DFT results

With DFT-PBEsol, we obtain for Ga2Al3P2As3 in Imm2, No. 44 a unit cell volume of 436.0 Å³ and a number of formula units Z of 2. Calculations on BaIn2O4 in R-3m, No. 166 with DFT-PBEsol yield a unit cell volume (hexagonal axes, Z = 3) of 358.2 Å³. With MACE-MPA-0 (machine-learned potential), we obtain for Sc2GaAl3N6 in Cm a unit cell volume (24 atoms) of 235.4 Å³ and a volume per atom of 9.808 Å³. With DFT-r2SCAN, we obtain for antiperovskite Co3ZnC (remark: doubtful) a unit cell volume (5 atoms) of 53.75 Å³. Calculations on Ni4GaAs in Pmn21, No. 31 with DFT-r2SCAN yield a unit cell volume of 139.7 Å³ and a number of atoms in the cell of 12. Calculations on VW2GaB4 in Pmmm, No. 47 with DFT-r2SCAN yield a unit cell volume (8 atoms) of 79.04 Å³ and a volume per atom of 9.880 Å³. With HSE06+D3, we obtain for C6H8B2O4 in P-1, No. 2 a unit cell volume (20 atoms) of 178.9 Å³ and a volume per atom of 8.947 Å³. Calculations on InAlTe2 in Cm, No. 8 with DFT-r2SCAN yield a unit cell volume of 525.3 Å³ and a number of formula units Z of 4. Calculations on InAsN2 in P-4m2, No. 115 with DFT-PBEsol yield a unit cell volume (4 atoms) of 57.79 Å³. Calculations on TiO2 in R3m, No. 160 with vdW-DF-cx yield a unit cell volume (hexagonal axes, Z = 3) of 101.0 Å³. With DFT-HSE06, we obtain for Li4Cu2AlSn2BS10 in P2221, No. 17 a unit cell volume (40 atoms) of 778.0 Å³. With MACE-MPA-0 (machine-learned potential), we obtain for Pt2Si3 in P63/mmc, No. 194 a unit cell volume of 160.4 Å³, a number of atoms in the cell of 10 and a volume per atom of 16.04 Å³. With DFT-r2SCAN, we obtain for Sc4MnRh6Si6 in Im-3m, No. 229 a unit cell volume of 524.3 Å³ and a number of formula units Z of 2. With r2SCAN+rVV10, we obtain for ThOsBr in P4/nmm, No. 129 a unit cell volume of 151.0 Å³ and a number of atoms in the cell of 6. Calculations on Ca2Mg2CuSe5 in Imm2, No. 44 with PET-MAD-S 1.6 (machine-learned potential) yield a unit cell volume of 444.7 Å³ and a number of formula units Z of 2. Calculations on RbAg2AsSe4 in I222, No. 23 with r2SCAN+rVV10 yield a unit cell volume (Z = 2) of 437.8 Å³.